[GGA-PBEsol] TaNbRu4Cu2 [I4/mmm]: unit cell volume (16 atoms) = 220.6 Å³
[WC] orthorhombic Na₂HgCl₄ [Cmmm]: unit cell volume (Z = 2) = 356.1 Å³
[r²SCAN] monoclinic Ag₂ZnSiO₄ [Pc]: cell volume = 207.7 Å³, number of formula units Z = 2
[GGA-PBEsol] rutile-type RuO₂: conventional cell volume (6 atoms) = 61.67 Å³
[HSE06+D3] monoclinic ZrS₃ [P2₁/m]: unit cell volume (Z = 2) = 158.2 Å³
[rev-vdW-DF2] rhombohedral PbZnS₂ [R3̄m]: unit cell volume (hexagonal axes, Z = 6) = 611.4 Å³
[r2SCAN+rVV10] cubic Al₃O₃N [Pm3̄m]: conventional cell volume (Z = 1) = 58.45 Å³
[r²SCAN] monoclinic Ni₅Ge₃ [Cm]: unit-cell volume = 393.3 Å³, number of atoms in the cell = 32
[rSCAN] Li3SeH [Pm-3m]: cell volume (Z = 1) = 61.47 Å³
[r²SCAN] tetragonal HfVN [P4/nmm]: cell volume (6 atoms) = 74.34 Å³
[r²SCAN] monoclinic Ca₄SnO₅ [C2/m]: volume of the unit cell (Z = 16) = 2421 Å³
[r²SCAN] tetragonal K₂PdF₄ [P4/mmm]: volume of the conventional unit cell = 127.1 Å³, number of atoms in the cell = 7